Calculated properties

PET-OMAD-S (machine-learned potential) gives Al4PSbAs2 [Pm] a volume of the unit cell (8 atoms) of 189.0 Å³.

PBE+D3(BJ) predicts that KBiO2 [P4mm] has a volume of the unit cell (Z = 1) of 70.28 Å³ and a volume per atom of 17.57 Å³.

DFT-r2SCAN predicts that NaLaZr2O6 [Fm-3m] has a volume of the unit cell (Z = 4) of 559.2 Å³.

PET-OMat-S (machine-learned potential) predicts that zincblende CuI has a volume of the unit cell of 222.8 Å³ and a number of formula units Z of 4.